Task: estimate the DFT-PBEsol result for Al₆Se₃S₂ in R-3m (remark: doubtful: it relaxed to a cell whose proportions differ from the given one's by over 8%).
Answer: cell volume (hexagonal axes) 662.3 Å³ and number of formula units Z 3

Task: estimate the PBE+D3(BJ) result for AsP₂ in C2/m.
Answer: volume of the conventional unit cell (Z = 2) 95.07 Å³